Pd14CuSb in Amm2 by r2SCAN -> atomic volume 15.1 Å^3/atom